Calculations on HgZnSeTe (#31) with r²SCAN yield a unit cell volume of 228.3 Å³ and a number of formula units Z of 2.